Compound	Space group	Theory	Surface energy σ [J/m^2]
WO$_{3}$(10-10)	P6, No. 168	r2SCAN+U	0.50